compound, source, volume of the unit cell [Å³]
"BaRhO3 (4H, P63/mmc, 20 atoms per cell, single crystal, X-ray diffraction)", experimental, 275.5
"MnCo2O4 (spinel, Fd-3m, 56 atoms per cell)", experimental, 565.6